Calculated properties

Compound, Symmetry, Case, Method, N(E) within ~0.4 eV of E_F [states/eV per atom]
D024 TiPt3, "P6_3/mmc, hexagonal", "Au-on-Pt substitution (Au_Pt) (site 1 of 2), 2.78% Au substitution", DFT-r2SCAN, 0.520
Sr2Zn3Ga4Si, "P-4m2, tetragonal", "neutral Ga monovacancy (V_Ga) (site 3 of 3), 30 atoms/cell", optPBE-vdW, 0.335
Ti3NbGe5Si3, "P2, monoclinic", "neutral Ge monovacancy (V_Ge) (next to 8 Ge, 2 Nb, 1 Si and 3 Ti), 36 atoms/cell", DFT (LDA), 0.431
MgIn9Ga2, P4/mmm, "Tl substituting for Ga, 1 in 4", DFT-PBEsol, 0.420